At the r²SCAN level, WScN$_3$ [P2$_1$/m, no. 11] shows a high-frequency dielectric constant of 7.47, an ionic dielectric constant ε$_{ion}$ of 12.6, a refractive index n of 2.73, a birefringence magnitude of 0.270, a sub-bandgap reflectance of 0.216 and an optical polarizability of 11.3 Å³ per formula unit.

According to r2SCAN + SOC, electrons in RbLiZn2O3 [P42/mnm] has a highest power factor normalised by the relaxation time at 300 K of 2.4 ×10¹⁰ W/(m K² s), a highest power factor normalised by the relaxation time at 600 K of 6.5 ×10¹⁰ W/(m K² s) and a highest power factor normalised by the relaxation time at 900 K of 12 ×10¹⁰ W/(m K² s).

According to HSE06, the (101) Ti$_3$Sb surface [I4/mcm, no. 140] (9.3-Å-thick slab) has a work function φ of 3.59 eV.

According to r²SCAN, the (331) Cd$_4$AgP$_{11}$ surface [F$\bar{4}$3m, no. 216] (remark: may be polar) has a specific surface energy of 0.36 J m⁻².